DFT results

Formula  Space group  System  Functional  Net magnetic moment [μB/atom]
FeCo₃Ge  Cmcm  under 6 GPa  HSE  1.59